First-principles data

Q: What does HSE06 hybrid DFT give for Fe3Ba3O8 (Amm2, No. 38)?
A: The calculated minimum vertical gap between the valence and conduction bands is 0.40 eV.

Task: estimate the HSE06 + SOC result for holes in MgCd2O3 (Cmc21).
Answer: thermopower at 900 K for a doping level of 1e+18 cm⁻³ 856 μV/K, thermopower at 900 K for a doping level of 1e+19 cm⁻³ 658 μV/K, thermopower at 900 K for a doping level of 1e+20 cm⁻³ 460 μV/K and thermopower at 900 K for a doping level of 1e+21 cm⁻³ 268 μV/K

Q: What does r2SCAN+rVV10 with HSE06 band edges give for a tetragonal ZrO2(001)/cubic MnS(100) stack?
A: The hole barrier from the film into the substrate is -3.07 eV and the electron barrier from the substrate into the film is -0.19 eV.

Q: What does r2SCAN + SOC give for CB electrons in ScLa2SbO7 (Imma, No. 74)?
A: The maximum S²σ/τ at room temperature is 3.1 ×10¹⁰ W/(m K² s), the maximum S²σ/τ at 600 K is 8.1 ×10¹⁰ W/(m K² s) and the maximum S²σ/τ at 900 K is 13 ×10¹⁰ W/(m K² s).

Task: estimate the r2SCAN meta-GGA result for PdHf5 (P4/mmm, No. 123).
Answer: E_f -0.21 eV/atom

Q: What does r2SCAN meta-GGA give for Rh (metallic rhodium) (Fm-3m, No. 225) (no spin)?
A: The density ρ is 12.46 g/cm3, the cohesion energy is 5.44 eV/atom and the N(E_F) is 1.244 per eV per atom.
As measured, Rh (fcc, Fm-3m) has a density of 12.4 g/cm³ (298 K) and a cohesive energy of 5.78 eV per atom.

Q: What does r2SCAN meta-GGA give for RuCoTiGe (F-43m, No. 216)?
A: The largest sphere-integrated spin magnetisation is 1.33 μB.

Task: estimate the r2SCAN+rVV10 result for amorphous Al37Si34La29 oxide (remark: a learned potential made the glass; this method failed its lab check; its conductivities tend to be low).
Answer: AF thermal conductivity at 100 K 0.384 W/m-K, AF thermal conductivity at 150 K 0.533 W/m-K, AF thermal conductivity at 200 K 0.640 W/m-K, AF thermal conductivity at 250 K 0.716 W/m-K, AF thermal conductivity at 400 K 0.845 W/m-K and AF thermal conductivity at 500 K 0.888 W/m-K

Task: estimate the r2SCAN+rVV10 result for LaPbNaCl6 (P-31c, No. 163).
Answer: main component V_zz of the EFG tensor at La 3.38 ×10²¹ V/m², asymmetry parameter of the electric field gradient at La 0.00, magnitude of the La quadrupole coupling constant 16.8 MHz, highest zero-field quadrupole resonance frequency of the La nuclei 3.61 MHz, main component V_zz of the EFG tensor at Cl 5.71 ×10²¹ V/m² and asymmetry parameter of the electric field gradient at Cl 0.61

Q: What does r2SCAN with HSE06 band edges give for Li vacancy in Li3AlN2 (Ia-3) (remark: further charges may be stable)?
A: The transition level ε(−1/0) measured from the VBM is 0.92 eV and the transition level ε(−1/0) measured down from the CBM is 3.23 eV.

Task: estimate the r2SCAN meta-GGA result for La3Pt2Ga9 (Immm).
Answer: Ga 4s electron count per atom (filled states) 1.0, DOS-weighted average of E − E_F over occupied Ga 4s states -6.57 eV, Ga 4p electron count per atom (filled states) 2.0 and DOS-weighted average of E − E_F over occupied Ga 4p states -3.22 eV

Task: estimate the r2SCAN meta-GGA result for BiAgCuF8 (Cm, No. 8).
Answer: magnetic moment 0.09 Bohr magnetons per atom

Task: estimate the r2SCAN meta-GGA result for a-Ta-Ni (27 at.% Ni, balance Ta) (remark: a learned potential made the glass; some cells are partly ordered; this method failed its lab check).
Answer: κ_total(100 K) 2.12 W/m-K, κ_total(150 K) 3.00 W/m-K, κ_total(200 K) 3.85 W/m-K, κ_total(250 K) 4.69 W/m-K, κ_total(400 K) 7.23 W/m-K and κ_total(500 K) 8.92 W/m-K

Task: estimate the r2SCAN+rVV10 result for ZnS2O6·6H2O (P-1, No. 2).
Answer: E_hull 34 meV/atom, cohesion energy 3.79 eV/atom and density ρ 2.01 g/cm3

Q: What does r2SCAN meta-GGA give for YScO3 (P63cm) (at 300 K)?
A: The lattice thermal conductivity along the a axis is 12 W/m-K, the κ_lat (b axis) is 12 W/m-K and the lattice thermal conductivity along the c axis is 11 W/m-K.
Experimentally, YScO3 (cubic sesquioxide, Ia-3) has a thermal conductivity of 4.1 W/(m K) (single crystal, undoped).

Q: What does r2SCAN meta-GGA give for CrBeNaSe3 (Cmcm, No. 63)?
A: The separation of the two highest valence bands in the VBM spin channel is 0.00 eV.